{"compound": "FeSiB(131) surface", "space_group": "Cmcm, #63", "method": "r2SCAN", "remark": "on (131), next to Fe", "transition-state (TS) energy for H2 splitting at the r2SCAN level [eV]": 0.13}